DFT results

Task: estimate the MACE-MPA-0 (machine-learned potential) result for Ag3Na3P2 (Pmmm, no. 47).
Answer: cell volume V 208.0 Å³ and number of formula units Z 1

Task: estimate the SevenNet-l3i5 (machine-learned potential) result for CuAg2Sn (Fm-3m).
Answer: cell volume V (Z = 4) 290.5 Å³

Q: What does SCAN+rVV10 give for RuPdSi2 (Fm-3m)?
A: The cell volume V is 206.6 Å³, the number of formula units Z is 4 and the volume per atom is 12.91 Å³.

Q: What does r²SCAN+D4 give for Bi2OTeS (P4/nmm, no. 129)?
A: The cell volume V is 246.0 Å³ and the number of atoms in the cell is 10.

Q: What does MEAM (force field) give for Co6NiMn5 (Cmmm, no. 65)?
A: The cell volume V (Z = 2) is 271.8 Å³.

Task: estimate the PBE result for zinc-blende ScN.
Answer: cell volume V (Z = 4) 117.3 Å³ and volume per atom 14.66 Å³

Task: estimate the HSE06+D3 result for α-As2Te3 (C2/m, no. 12).
Answer: cell volume V 571.7 Å³, number of formula units Z 4 and volume per atom 28.59 Å³

Q: What does AM05 give for Pt3Nb2 (Immm, no. 71)?
A: The cell volume V is 157.4 Å³ and the number of formula units Z is 2.

Q: What does r2SCAN give for perovskite HfCaO3?
A: The cell volume V (20 atoms) is 253.8 Å³.

Task: estimate the r²SCAN+rVV10 result for MgNaBO3 (C2/m, no. 12).
Answer: cell volume V (24 atoms) 301.9 Å³ and volume per atom 12.58 Å³

Q: What does PBEsol give for GaIn3Zn2Mg12 (P-6, no. 174)?
A: The cell volume V is 374.3 Å³ and the number of formula units Z is 1.

Task: estimate the PBEsol result for La3TaO7 (C2221).
Answer: cell volume V 654.7 Å³, number of formula units Z 4 and volume per atom 14.88 Å³